DFT results

Task: estimate the DFT-r2SCAN result for InGa3P2As2 (space group R3m).
Answer: lowest optical phonon at the zone centre (negative if imaginary) 44.78 cm⁻¹

Task: estimate the r²SCAN+rVV10 result for Mn2PS6 (space group P-31m).
Answer: largest spin moment within a sphere 2.70 μB

Q: What does r²SCAN+rVV10 shifted to the HSE06 gap give for MgSe2 (space group P63/mmc)?
A: The refractive index at 589 nm (across c) is 2.23 and the refractive index at 589 nm (along c) is 3.72.

Q: What does r²SCAN+rVV10 give for C9H21Cl2N3OPt (space group P-1)?
A: The volume is 9.1 Å³/atom.

Task: estimate the DFT-r2SCAN result for Sr7Sn(BO3)6 (space group R-3).
Answer: elastic constant (C15) 6.4 GPa

Q: What does DFT-PBEsol give for Ti3Ni2Ga (space group P4/mmm)?
A: The density of states within about 0.4 eV of the Fermi level is 1.071 states/eV per atom.

Q: What does DFT-HSE06 give for RbGdCuS3 (space group Cmcm)?
A: The computed least direct gap is 0.90 eV.

Q: What does r²SCAN+rVV10 give for P6/mmm AlB2(10-12) on Fm-3m TiC(100)?
A: The work of separation is 2.81 J/m², the shortest distance across is 1.63 Å and the contact potential is -0.680 eV.

Q: What does r²SCAN with HSE06 band edges give for the Nb_Ti defect in LiNbO3-type MgTiO3?
A: The zero phonon line (hole capture at charge 0) is 4.35 eV, the relaxation energy (hole capture at charge 0) is 0.45 eV, the mean phonon energy (hole capture at charge 0) is 83 meV, the lower bound on the Huang Rhys factor (hole capture at charge 0) is 5.5, the classical barrier to nonradiative capture (hole capture at charge 0) is 8.35 eV and the emission peak if radiative (hole capture at charge 0) is 3.89 eV.

Task: estimate the r²SCAN+rVV10 shifted to the HSE06 gap result for Ba2CaTe3 (space group Fddd).
Answer: computed onset above band gap 0.51 eV, onset of direct absorption at 10 per μm 2.94 eV, direct absorption at 589 nm 0.00 per μm and efficiency of an ideal solar cell 0.5 μm thick by direct absorption 6.7 %

Q: What does DFT-r2SCAN give for SrGa7 (space group C2/m)?
A: The interband ε2 (0.5 eV) is 62, the interband ε2 (0.75 eV) is 66, the interband ε2 (1 eV) is 67, the interband ε2 (1.25 eV) is 66, the interband ε2 (1.5 eV) is 53 and the interband ε2 (2 eV) is 36.

Task: estimate the DFT-r2SCAN result for Zr5TiIr6 (space group C2/m).
Answer: elastic constant (C11) 309 GPa, elastic constant (C12) 158 GPa, elastic constant (C13) 138 GPa, elastic constant (C22) 314 GPa, elastic constant (C23) 196 GPa and elastic constant (C33) 250 GPa

Q: What does r²SCAN+rVV10 give for C28H46Pb (space group P-1)?
A: The mean Bader charge (Pb) is 0.93 e, the mean Bader charge (C) is -0.04 e and the mean Bader charge (H) is 0.00 e.

Q: What does DFT-HSE06 give for wurtzite BeTe (space group P6_3mc)?
A: The formation energy is -0.49 eV/atom.

Q: What does DFT-r2SCAN give for Ti3Nb3Sn2 (space group Pmm2)?
A: The electrons per atom (filled shells, Ti 3d) is 2.9, the band centre from the Fermi level (filled shells, Ti 3d) is -1.32 eV, the electrons per atom (filled shells, Nb 4d) is 4.4, the band centre from the Fermi level (filled shells, Nb 4d) is -1.79 eV, the electrons per atom (filled shells, Sn 5s) is 1.3 and the band centre from the Fermi level (filled shells, Sn 5s) is -8.34 eV.

Task: estimate the DFT-r2SCAN result for the Ti2Bi (001) surface (space group I4/mmm) (Bi termination above Ti).
Answer: outer atoms move out from slab middle (Bi) 0.06 Å